Simulation summary

crystal  space group  case  functional  result  experiment
CsRhSe2  P-3m1  -  DFT-r2SCAN  calculated minimum direct energy gap 1.339 eV  -
germanium diselenide  Fdd2, #43  biaxial ε$_{∥}$ = +2.4%, (100) plane  GLLB-SC  calculated minimum direct energy gap 2.886 eV  unstrained GeSe2 (P21/c): band gap 2.5 eV (crystalline)
Ag2Ge4O9  Pca21  -  HISS  calculated minimum direct energy gap 3.163 eV; harmonic mean of the directional hole effective masses 8.717 m_0  -
CaTlSbBr$_{2}$F$_{4}$  C2, #5  -  DFT-r2SCAN  calculated minimum direct energy gap 3.393 eV  -
Rb2ZrCl2Br4  C2/m  +2% uniaxial strain along [010]  DD-RSH-CAM  calculated minimum direct energy gap 5.759 eV  -
Na2InAsI6  R3  -  DD-PBE0  calculated minimum direct energy gap 1.769 eV  -
In$_{4}$GaAlN$_{6}$  P3m1, #156  -  DFT-HSE06  calculated minimum direct energy gap 1.318 eV  -
La6UO12  R-3  +1.5% biaxial strain in the (0001) plane, other dimensions held  DFT-HSE06  calculated minimum direct energy gap 3.770 eV; harmonic mean of the directional hole effective masses 3.263 m_0  -
NaAgO$_{2}$  C2/c, #15  -  GW (G0W0@r2SCAN)  calculated minimum direct energy gap 3.620 eV  -
B$_{4}$P$_{3}$As  P3m1, #156  -  DFT-HSE06  calculated minimum direct energy gap 3.408 eV  -
Ti2Pt2GeSi  R3m  -2.25% uniaxial strain along [0001]  GW (G0W0@r2SCAN)  calculated minimum direct energy gap 1.785 eV  -
Zn3Sc2O6  R3m  -  DFT-r2SCAN  calculated minimum direct energy gap 2.515 eV  -
GaAl2PAs2  P3m1  +2.4% biaxial strain in the (0001) plane, other dimensions held  DFT-HSE06  calculated minimum direct energy gap 1.926 eV; strain energy E$_{s}$ 14.93 meV atom⁻¹; average in-plane stress (tensile positive) 4.340 GPa  -
ZnPbP$_{2}$  I$\bar{4}$2d, #122  biaxial ε$_{∥}$ = +3%, (001) plane  DFT-HSE06  calculated minimum direct energy gap 0.313 eV; strain energy E$_{s}$ 13.16 meV atom⁻¹; average in-plane stress (tensile positive) 2.964 GPa  -
Mg$_{2}$Cd$_{2}$SSe$_{3}$  P3m1, #156  +2% equibiaxial strain in (11$\bar{2}$0), other strain components zero  DFT-r2SCAN  calculated minimum direct energy gap 1.642 eV  -
Cs2 F6 Na1 Rh1  Fm3̄m  -  DFT-HSE06  calculated minimum direct energy gap 4.439 eV  -
In$_{3}$P$_{2}$As(100) surface  C2, #5  6.3 Å thick film  r2SCAN+D3(BJ)  calculated minimum direct energy gap 0.884 eV  -
YSc2Al2N5  C2/m  -  DFT-HSE06  calculated minimum direct energy gap 2.267 eV  -
alpha-osmium tetraphosphide(010) surface  P2$_{1}$/c, #14  9.3 Å thick film  HISS  calculated minimum direct energy gap 1.231 eV  bulk OsP4 (h, triclinic, P-1): band gap 0.6 eV (powder, 450 to 500 K, thermal gap, twice the resistivity activation energy, resistivity vs temperature)
half-Heusler TaIrGe  -  in the TaIrSi lattice  DD-RSH-CAM  calculated minimum direct energy gap 2.118 eV  -
AlBP2  R3m  -  mBEEF  calculated minimum direct energy gap 2.029 eV  -
Ba3Hf2Se7  I4/mmm  -  DFT-HSE06  calculated minimum direct energy gap 1.345 eV  -
Lu$_{2}$S$_{2}$Te  Immm, #71  in the Y$_{2}$S$_{2}$Te lattice  EV93  calculated minimum direct energy gap 2.591 eV  -
TlHSnF$_{6}$  P1, #1  -  DD-r2SCANH  calculated minimum direct energy gap 8.043 eV  -